CoAl<sub>4</sub>B<sub>2</sub>O<sub>10</sub> in P2<sub>1</sub>/c (at 300 K) was studied in r²SCAN+U, where its intragrain lattice thermal conductivity along a for a grain size of 100 nm equals 7.0 W m-1 K-1, its grain-interior phonon thermal conductivity parallel to b at 100 nm grain size equals 9.1 W m-1 K-1 and its intragranular κ<sub>lat</sub> along the c axis (grain size 100 nm) equals 7.0 W m-1 K-1.